First-principles data

ZnTeO<sub>4</sub> in #14, element: Te / r²SCAN+rVV10, harmonic / r2SCAN+vdW rms vibrational amplitude of Te per Cartesian direction at 298 K 0.0522 Å